Calculated properties

Mg2TeO5 [C2/c], electrons by HSE06 with spin–orbit coupling → largest ratio of power factor to scattering time at 300 K 2.7 ×10¹⁰ W/(m K² s), largest ratio of power factor to scattering time at 600 K 7.4 ×10¹⁰ W/(m K² s), largest ratio of power factor to scattering time at 900 K 13 ×10¹⁰ W/(m K² s)
Mg2Nb2O7 [P-1], holes by HSE06 with spin–orbit coupling → largest ratio of power factor to scattering time at 300 K 8.9 ×10¹⁰ W/(m K² s), largest ratio of power factor to scattering time at 600 K 15 ×10¹⁰ W/(m K² s), largest ratio of power factor to scattering time at 900 K 16 ×10¹⁰ W/(m K² s)
TlGaSe2 [I4/mcm], holes by r2SCAN with spin–orbit coupling (remark: The undoped crystal's own electrons and holes change the coefficient by 10 μV/K or more up to 10¹⁸ per cm³ at 600 K and up to 10¹⁹ at 900 K, and the second set's often at heavier doping and lower temperature too. Those values hang on the gap, and on giving electrons and holes the same relaxation time. r2SCAN usually makes a gap too narrow. HSE06 gives these bands a gap of 0.73 eV) → largest ratio of power factor to scattering time at 300 K 6.3 ×10¹⁰ W/(m K² s), largest ratio of power factor to scattering time at 600 K 14 ×10¹⁰ W/(m K² s), largest ratio of power factor to scattering time at 900 K 22 ×10¹⁰ W/(m K² s)
BaCuN [C2/c], holes by r2SCAN with spin–orbit coupling (remark: The undoped crystal's own electrons and holes change the coefficient by 10 μV/K or more up to 10²⁰ per cm³ at 300 K, up to 10²⁰ at 600 K and up to 10²¹ at 900 K, and the second set's often at heavier doping and lower temperature too. Those values, of which some even have their sign reversed, hang on the gap, and on giving electrons and holes the same relaxation time. r2SCAN can close a real gap. HSE06 gives these bands a gap of 0.55 eV) → largest ratio of power factor to scattering time at 300 K 3.4 ×10¹⁰ W/(m K² s), largest ratio of power factor to scattering time at 600 K 8.4 ×10¹⁰ W/(m K² s), largest ratio of power factor to scattering time at 900 K 8.2 ×10¹⁰ W/(m K² s)
Sr6HfO8 [Fm-3m], holes by HSE06 with spin–orbit coupling → largest ratio of power factor to scattering time at 300 K 29 ×10¹⁰ W/(m K² s), largest ratio of power factor to scattering time at 600 K 36 ×10¹⁰ W/(m K² s), largest ratio of power factor to scattering time at 900 K 39 ×10¹⁰ W/(m K² s)
indium telluride In$_{2}$Te$_{3}$ [I4$_{1}$md, no. 109], valence-band holes by HSE06 with spin–orbit coupling → (S²σ/τ)_max at T = 300 K subject to abs(S) ≥ 100 μV/K 2.6 ×10¹⁰ W/(m K² s), (S²σ/τ)_max at T = 600 K subject to abs(S) ≥ 100 μV/K 13 ×10¹⁰ W/(m K² s)
Sr4Al6O12S [I-43m], electrons by r2SCAN with spin–orbit coupling → largest ratio of power factor to scattering time at 300 K 2.7 ×10¹⁰ W/(m K² s), largest ratio of power factor to scattering time at 600 K 7.6 ×10¹⁰ W/(m K² s), largest ratio of power factor to scattering time at 900 K 14 ×10¹⁰ W/(m K² s)
Zn2(PO4)(OH) [P-1], electrons by HSE06 with spin–orbit coupling → largest ratio of power factor to scattering time at 300 K 2.7 ×10¹⁰ W/(m K² s), largest ratio of power factor to scattering time at 600 K 7.6 ×10¹⁰ W/(m K² s), largest ratio of power factor to scattering time at 900 K 14 ×10¹⁰ W/(m K² s)
P$_{2}$PdSi$_{3}$ [P1, no. 1], valence-band holes by r2SCAN with spin–orbit coupling (remark: The undoped crystal's own electrons and holes change the coefficient by 10 μV/K or more up to 10¹⁸ per cm³ at 300 K, up to 10¹⁹ at 600 K and up to 10²⁰ at 900 K, and the second set's often at heavier doping and lower temperature too. Those values, of which some even have their sign reversed, hang on the gap, and on giving electrons and holes the same relaxation time. r2SCAN usually makes a gap too narrow. HSE06 gives these bands a gap of 0.35 eV) → largest ratio of power factor to scattering time at 300 K 12 ×10¹⁰ W/(m K² s), largest ratio of power factor to scattering time at 600 K 32 ×10¹⁰ W/(m K² s), largest ratio of power factor to scattering time at 900 K 52 ×10¹⁰ W/(m K² s)
Ba2Y2O5 [C2/m], holes by HSE06 with spin–orbit coupling → largest ratio of power factor to scattering time at 300 K 11 ×10¹⁰ W/(m K² s), largest ratio of power factor to scattering time at 600 K 23 ×10¹⁰ W/(m K² s), largest ratio of power factor to scattering time at 900 K 28 ×10¹⁰ W/(m K² s)
Ba2MgSbAs [Cmc21], holes by r2SCAN with spin–orbit coupling (remark: The undoped crystal's own electrons and holes change the coefficient by 10 μV/K or more up to 10¹⁸ per cm³ at 900 K, and the second set's often at heavier doping and lower temperature too. Those values hang on the gap, and on giving electrons and holes the same relaxation time. r2SCAN usually makes a gap too narrow. HSE06 gives these bands a gap of 1.24 eV) → (S²σ/τ)_max at T = 300 K subject to abs(S) ≥ 100 μV/K 5.0 ×10¹⁰ W/(m K² s)
calcium tin selenide CaSn$_{2}$Se$_{3}$ [Immm, no. 71], electrons in the conduction band by HSE06 with spin–orbit coupling → largest ratio of power factor to scattering time at 300 K 13 ×10¹⁰ W/(m K² s), largest ratio of power factor to scattering time at 600 K 37 ×10¹⁰ W/(m K² s), largest ratio of power factor to scattering time at 900 K 64 ×10¹⁰ W/(m K² s)
SrIn2N2 [P63/mmc], electrons by HSE06 with spin–orbit coupling → largest ratio of power factor to scattering time at 300 K 1.5 ×10¹⁰ W/(m K² s), largest ratio of power factor to scattering time at 600 K 4.1 ×10¹⁰ W/(m K² s), largest ratio of power factor to scattering time at 900 K 7.0 ×10¹⁰ W/(m K² s)
Ga4TiO8 [C2/m], holes by r2SCAN with spin–orbit coupling (remark: The holes are so heavy that they may hop rather than move in bands, which the calculation assumes) → largest ratio of power factor to scattering time at 300 K 8.7 ×10¹⁰ W/(m K² s), largest ratio of power factor to scattering time at 600 K 20 ×10¹⁰ W/(m K² s), largest ratio of power factor to scattering time at 900 K 29 ×10¹⁰ W/(m K² s)
silver tungsten oxide Ag$_{2}$W$_{2}$O$_{7}$ [P$\bar{1}$, no. 2], valence-band holes by HSE06 with spin–orbit coupling → largest ratio of power factor to scattering time at 300 K 10 ×10¹⁰ W/(m K² s), largest ratio of power factor to scattering time at 600 K 14 ×10¹⁰ W/(m K² s), largest ratio of power factor to scattering time at 900 K 14 ×10¹⁰ W/(m K² s)
InGaSb2 [I-42d], electrons by HSE06 with spin–orbit coupling → (S²σ/τ)_max at T = 300 K subject to abs(S) ≥ 100 μV/K 0.60 ×10¹⁰ W/(m K² s)
Sm-Cd-Ga compound SmCdGa [P$\bar{6}$2m, no. 189], electrons in the conduction band by HSE06 → largest ratio of power factor to scattering time at 300 K 1.1 ×10¹⁰ W/(m K² s), largest ratio of power factor to scattering time at 600 K 5.2 ×10¹⁰ W/(m K² s), largest ratio of power factor to scattering time at 900 K 11 ×10¹⁰ W/(m K² s)
scandium niobium sulfide ScNbS$_{4}$ [C2/m, no. 12], electrons in the conduction band by r2SCAN with spin–orbit coupling (remark: The undoped crystal's own electrons and holes change the coefficient by 10 μV/K or more up to 10¹⁹ per cm³ at 300 K, up to 10²⁰ at 600 K and up to 10²⁰ at 900 K, and the second set's often at heavier doping and lower temperature too. Those values hang on the gap, and on giving electrons and holes the same relaxation time. r2SCAN usually makes a gap too narrow. HSE06 gives these bands a gap of 0.32 eV) → largest ratio of power factor to scattering time at 300 K 10 ×10¹⁰ W/(m K² s), largest ratio of power factor to scattering time at 600 K 26 ×10¹⁰ W/(m K² s), largest ratio of power factor to scattering time at 900 K 34 ×10¹⁰ W/(m K² s)
Bi$_{2}$OSe$_{2}$ [P4/nmm, no. 129], electrons in the conduction band by HSE06 with spin–orbit coupling → largest ratio of power factor to scattering time at 300 K 15 ×10¹⁰ W/(m K² s), largest ratio of power factor to scattering time at 600 K 27 ×10¹⁰ W/(m K² s), largest ratio of power factor to scattering time at 900 K 41 ×10¹⁰ W/(m K² s)
BiMgO$_{6}$Te [P$\bar{3}$1c, no. 163], valence-band holes by HSE06 with spin–orbit coupling → largest ratio of power factor to scattering time at 300 K 8.7 ×10¹⁰ W/(m K² s), largest ratio of power factor to scattering time at 600 K 5.5 ×10¹⁰ W/(m K² s), largest ratio of power factor to scattering time at 900 K 2.7 ×10¹⁰ W/(m K² s)
strontium niobium oxide SrNb$_{8}$O$_{14}$ [Pbam, no. 55], valence-band holes by r2SCAN with spin–orbit coupling (remark: The undoped crystal's own electrons and holes change the coefficient by 10 μV/K or more up to 10¹⁸ per cm³ at 300 K, up to 10²⁰ at 600 K and up to 10²¹ at 900 K, and the second set's often at heavier doping and lower temperature too. Those values, of which some even have their sign reversed, hang on the gap, and on giving electrons and holes the same relaxation time. r2SCAN usually makes a gap too narrow. HSE06 gives these bands a gap of 0.92 eV) → largest ratio of power factor to scattering time at 300 K 11 ×10¹⁰ W/(m K² s), largest ratio of power factor to scattering time at 600 K 12 ×10¹⁰ W/(m K² s), largest ratio of power factor to scattering time at 900 K 9.8 ×10¹⁰ W/(m K² s)
rocksalt AlN, electrons in the conduction band by HSE06 with spin–orbit coupling → largest ratio of power factor to scattering time at 300 K 7.9 ×10¹⁰ W/(m K² s), largest ratio of power factor to scattering time at 600 K 28 ×10¹⁰ W/(m K² s), largest ratio of power factor to scattering time at 900 K 63 ×10¹⁰ W/(m K² s)
α-As2Te3 [C2/m], electrons by r2SCAN with spin–orbit coupling (remark: The undoped crystal's own electrons and holes change the coefficient by 10 μV/K or more up to 10¹⁸ per cm³ at 600 K and up to 10¹⁹ at 900 K, and the second set's often at heavier doping and lower temperature too. Those values hang on the gap, and on giving electrons and holes the same relaxation time. r2SCAN usually makes a gap too narrow. HSE06 gives these bands a gap of 0.58 eV) → largest ratio of power factor to scattering time at 300 K 11 ×10¹⁰ W/(m K² s), largest ratio of power factor to scattering time at 600 K 31 ×10¹⁰ W/(m K² s), largest ratio of power factor to scattering time at 900 K 59 ×10¹⁰ W/(m K² s)
BaIn2(P2O7)2 [C2/c], electrons by r2SCAN with spin–orbit coupling → largest ratio of power factor to scattering time at 300 K 2.9 ×10¹⁰ W/(m K² s), largest ratio of power factor to scattering time at 600 K 8.1 ×10¹⁰ W/(m K² s), largest ratio of power factor to scattering time at 900 K 14 ×10¹⁰ W/(m K² s)
Al$_{2}$O$_{7}$Si$_{2}$ [C2/m, no. 12], electrons in the conduction band by HSE06 with spin–orbit coupling → largest ratio of power factor to scattering time at 300 K 2.7 ×10¹⁰ W/(m K² s), largest ratio of power factor to scattering time at 600 K 7.5 ×10¹⁰ W/(m K² s), largest ratio of power factor to scattering time at 900 K 14 ×10¹⁰ W/(m K² s)
Tl3AsO4 [P63], electrons by r2SCAN with spin–orbit coupling → largest ratio of power factor to scattering time at 300 K 21 ×10¹⁰ W/(m K² s), largest ratio of power factor to scattering time at 600 K 42 ×10¹⁰ W/(m K² s), largest ratio of power factor to scattering time at 900 K 58 ×10¹⁰ W/(m K² s)
scheelite-type CrO$_{4}$Sr, valence-band holes by HSE06 with spin–orbit coupling → largest ratio of power factor to scattering time at 300 K 16 ×10¹⁰ W/(m K² s), largest ratio of power factor to scattering time at 600 K 25 ×10¹⁰ W/(m K² s), largest ratio of power factor to scattering time at 900 K 28 ×10¹⁰ W/(m K² s)
Se$_{2}$Te [R$\bar{3}$m, no. 166], electrons in the conduction band by HSE06 with spin–orbit coupling → largest ratio of power factor to scattering time at 600 K 17 ×10¹⁰ W/(m K² s), largest ratio of power factor to scattering time at 900 K 30 ×10¹⁰ W/(m K² s)
Ba4InTaO8 [Cmmm], electrons by HSE06 with spin–orbit coupling → (S²σ/τ)_max at T = 300 K subject to abs(S) ≥ 100 μV/K 6.4 ×10¹⁰ W/(m K² s)
Sr8P5F [I-4], electrons by r2SCAN with spin–orbit coupling → largest ratio of power factor to scattering time at 300 K 2.8 ×10¹⁰ W/(m K² s), largest ratio of power factor to scattering time at 600 K 7.9 ×10¹⁰ W/(m K² s), largest ratio of power factor to scattering time at 900 K 13 ×10¹⁰ W/(m K² s)
B$_{6}$BaF$_{2}$O$_{24}$Si$_{3}$Y$_{6}$ [P3m1, no. 156], electrons in the conduction band by HSE06 with spin–orbit coupling → largest ratio of power factor to scattering time at 300 K 3.5 ×10¹⁰ W/(m K² s), largest ratio of power factor to scattering time at 600 K 8.1 ×10¹⁰ W/(m K² s), largest ratio of power factor to scattering time at 900 K 12 ×10¹⁰ W/(m K² s)
CuInSSe [Cc, no. 9], electrons in the conduction band by r2SCAN with spin–orbit coupling (remark: The undoped crystal's own electrons and holes change the coefficient by 10 μV/K or more up to 10¹⁸ per cm³ at 600 K and up to 10¹⁹ at 900 K, and the second set's often at heavier doping and lower temperature too. Those values hang on the gap, and on giving electrons and holes the same relaxation time. r2SCAN usually makes a gap too narrow. HSE06 gives these bands a gap of 1.00 eV) → largest ratio of power factor to scattering time at 300 K 0.92 ×10¹⁰ W/(m K² s), largest ratio of power factor to scattering time at 600 K 2.7 ×10¹⁰ W/(m K² s), largest ratio of power factor to scattering time at 900 K 5.2 ×10¹⁰ W/(m K² s)